Computed values

| crystal | symmetry | theory | result |
|---|---|---|---|
| tetragonal ClFLi₂ | P4/mmm, tetragonal | MACE-MPA-0 (machine-learned potential) | unit cell volume 53.50 Å³; number of formula units Z 1 |
| rhombohedral HgTe₂Zn | R3m, rhombohedral | PET-MAD-S 1.6+D3(BJ) (machine-learned potential) | unit cell volume (hexagonal axes) 375.4 Å³; number of formula units Z 3 |
| cubic MgSiZn | F4̄3m, cubic | hybrid DFT (HSE06) | unit cell volume 215.4 Å³; number of formula units Z 4 |
| orthorhombic As₂B₇N₂P₃ | Imm2, orthorhombic | DFT (PBEsol) | unit cell volume 290.5 Å³; number of atoms in the cell 28; volume per atom 10.38 Å³ |
| Ba6Sc2Ga4O15 | P2/c | DFT (r2SCAN) | unit cell volume (54 atoms) 833.2 Å³ |
| trigonal Ag₂CrO₂ | P3̄m1, trigonal | r2SCAN+U | unit cell volume (5 atoms) 65.40 Å³ |
| Ag2HgGeF8 | P2/m | r2SCAN+D4 | unit cell volume (12 atoms) 181.0 Å³ |
| NiScO3 | R3 | r2SCAN+U | unit cell volume (hexagonal axes, Z = 6) 307.2 Å³ |